HfTiB2 (hafnium titanium boride) (P4/mmm) was studied in PET-OMat-S (machine-learned potential), where its cell volume V equals 51.92 Å³ and its number of formula units Z equals 1.
KInGa2Cl8 (potassium indium gallium chloride) (P-3m1) was studied in r2SCAN+rVV10, where its cell volume V (Z = 1) equals 421.9 Å³.
MgCe (Pm-3m) was studied in PET-OMat-S (machine-learned potential), where its cell volume V (Z = 1) equals 55.97 Å³.
Within DFT (r2SCAN), LuRhGe (lutetium rhodium germanide) (Pnma) is found to have a cell volume V of 213.5 Å³ and a number of formula units Z of 4.